Computed values

- tetragonal Hf2MoAl (space group No. 123): r2SCAN E above hull 30 meV/atom, cohesive energy of the solid 5.78 eV per atom, electronic density of states at the Fermi level N(EF) 0.56 per eV per atom, γ_bare 5.24 mJ/(mol K²), ρ 10.83 g cm⁻³, formation energy per atom including spin-orbit coupling -0.301 eV per atom